First-principles data

GaTeCl (Pnnm), (010) face by r2SCAN+rVV10 => valence band maximum below the vacuum level 6.78 eV